Simulation summary

- VPd6Ag in #123: r2SCAN C11 210 GPa, C12 159 GPa, C13 147 GPa, C33 213 GPa, C44 83.3 GPa, C66 96.2 GPa
- zircon-type terbium arsenate: r2SCAN C11 260 GPa, C12 42.3 GPa, C13 96.1 GPa, C33 330 GPa, C44 64.3 GPa, C66 19.0 GPa
- NiMn2(PO4)3 in #5: r²SCAN+U (remark: elastically unstable) C46 43.8 GPa
- ZnNiP2O7 in #14: r²SCAN+U C46 -17.3 GPa
- chromium sulfide bromide (CrSBr) in #59: r²SCAN+rVV10 C44 16.2 GPa, C55 17.7 GPa, C66 35.6 GPa
- Mn3Cr2Nb(PO4)6 in #1: r²SCAN+U C44 48.3 GPa, C55 46.4 GPa, C66 44.8 GPa, C14 -9.5 GPa, C15 -12.8 GPa, C16 -13.1 GPa
- TaS5 in #11: r²SCAN+rVV10 C11 138 GPa, C12 16.5 GPa, C13 15.1 GPa, C22 97.1 GPa, C23 7.0 GPa, C33 37.1 GPa
- C8H6N2O4 in #20: r²SCAN+rVV10 C44 5.0 GPa, C55 9.6 GPa, C66 2.4 GPa
- Y2CoS in #63: r2SCAN C11 144 GPa, C12 47.1 GPa, C13 68.7 GPa, C22 128 GPa, C23 42.2 GPa, C33 150 GPa
- Co(CH4N2S)2(SCN)2 in #2: r²SCAN+rVV10 C11 34.1 GPa, C12 15.7 GPa, C13 15.3 GPa, C22 32.4 GPa, C23 20.2 GPa, C33 56.6 GPa
- lanthanum oxysulfide (La2O2S) in #194: r2SCAN C11 166 GPa, C12 80.7 GPa, C13 65.8 GPa, C33 178 GPa, C44 50.9 GPa
- Ca3Y2Mg4 in #164: r2SCAN C11 64.8 GPa, C12 17.4 GPa, C13 13.2 GPa, C33 67.8 GPa, C44 16.5 GPa, C14 -11.4 GPa
- Ho3CuSiS7 in #173: r2SCAN C11 140 GPa, C12 44.8 GPa, C13 57.9 GPa, C33 89.0 GPa, C44 41.8 GPa
- silver lanthanum molybdate (LaAgMo2O8) in #82: r2SCAN C16 11.0 GPa
- Y8BTe4S3 in R-3m: r²SCAN+rVV10 C11 143 GPa, C12 36.0 GPa, C13 53.4 GPa, C33 137 GPa, C44 62.4 GPa, C14 -20.0 GPa
- SrAg2ZnAl in #44: r2SCAN C11 82.9 GPa, C12 40.8 GPa, C13 53.6 GPa, C22 76.0 GPa, C23 59.0 GPa, C33 82.9 GPa
- La6InSn2 in #189: r2SCAN C11 68.1 GPa, C12 33.5 GPa, C13 32.6 GPa, C33 61.7 GPa, C44 20.9 GPa
- La3Ir4Ge4 in #71: r2SCAN C11 185 GPa, C12 96.2 GPa, C13 78.5 GPa, C22 220 GPa, C23 123 GPa, C33 220 GPa
- Hf2ZnB2 in #65: r2SCAN C44 161 GPa, C55 203 GPa, C66 154 GPa
- Co3AlSi5 in #15: r2SCAN C11 259 GPa, C12 152 GPa, C13 130 GPa, C22 252 GPa, C23 143 GPa, C33 270 GPa
- Ti6AuSn in #200: r2SCAN C11 245 GPa, C12 71.5 GPa, C44 68.8 GPa
- RhIr3Ge4 in #6: r2SCAN C44 73.9 GPa, C55 78.9 GPa, C66 98.6 GPa, C15 -1.0 GPa, C25 -3.0 GPa, C35 0.2 GPa
- AuTi4N2S in #187: r2SCAN C11 301 GPa, C12 126 GPa, C13 130 GPa, C33 342 GPa, C44 93.0 GPa
- Y2FeZnC in #123: r2SCAN C11 208 GPa, C12 31.6 GPa, C13 33.0 GPa, C33 244 GPa, C44 47.4 GPa, C66 32.3 GPa
- La5RuSe4 in #87: r²SCAN+rVV10 C16 13.6 GPa
- Ca3Co4As4 in #217: r2SCAN C11 178 GPa, C12 53.4 GPa, C44 48.8 GPa
- C12H10CoN6O6 in #14: r²SCAN+rVV10 C46 -1.7 GPa
- Co3RuSb12 in #148: r2SCAN C15 -1.0 GPa
- VPd6Cu5 in Cmmm: r2SCAN C11 238 GPa, C12 108 GPa, C13 169 GPa, C22 235 GPa, C23 166 GPa, C33 184 GPa
- TiNiAl5 in #123: r2SCAN C11 238 GPa, C12 37.9 GPa, C13 79.1 GPa, C33 214 GPa, C44 64.9 GPa, C66 70.7 GPa
- C4H8Cl3MoO2 in P-1: r²SCAN+rVV10 C44 8.7 GPa, C55 6.1 GPa, C66 12.2 GPa, C14 0.9 GPa, C15 0.5 GPa, C16 -1.8 GPa
- Y3Ag3Ga8 in #71: r2SCAN C44 60.7 GPa, C55 46.8 GPa, C66 69.2 GPa